RhIn2 (I4/mcm) was studied in optB88-vdW, where its cell volume V (Z = 4) equals 249.4 Å³.